| compound | symmetry | theory | result |
|---|---|---|---|
| trigonal intermetallic SrAl2Sn2 | No. 164 | r2SCAN | cell volume (5 atoms) 140.4 Å³ |
| rhombohedral intermetallic CoPtPd5 | No. 160 | r2SCAN | unit cell volume (hexagonal axes, 21 atoms) 304.5 Å³ |
| hexagonal intermetallic La8RhIn3 | No. 186 | r2SCAN | cell volume V (24 atoms) 762.2 Å³; volume per atom 31.76 Å³ |
| orthorhombic niobium tungsten hafnium germanide NbWHf2Ge8 | No. 47 | PBEsol | volume of the unit cell 196.3 Å³; number of atoms in the cell 12 |
| monoclinic intermetallic Ag2Al | No. 11 | PBEsol | volume of the conventional unit cell 97.34 Å³; number of formula units Z 2 |
| cubic potassium ruthenium iodide K2RuI6 | No. 225 | PBEsol | unit cell volume 1310 Å³; number of atoms in the cell 36 |
| Al7P6Sb | Cm | GFN1-xTB (tight binding) | volume of the unit cell 611.0 Å³; number of formula units Z 2 |
| CaGa2 | Fd-3m | LDA | volume of the conventional unit cell (24 atoms) 457.1 Å³ |
| 4H-ZnS | P63mc | r2SCAN | cell volume 156.5 Å³; number of formula units Z 4; volume per atom 19.56 Å³ |
| K3AuCl6 | P21/c | r2SCAN+rVV10 | volume of the unit cell (20 atoms) 553.4 Å³ |
| HgZn3STe3 | R3m | PET-MAD-S 1.6 (machine-learned potential) | conventional cell volume (hexagonal axes) 666.9 Å³; number of formula units Z 3; volume per atom 27.79 Å³ |
| EuNi2As2 | I4/mmm | SevenNet-l3i5 (machine-learned potential) | unit-cell volume 171.3 Å³; number of formula units Z 2 |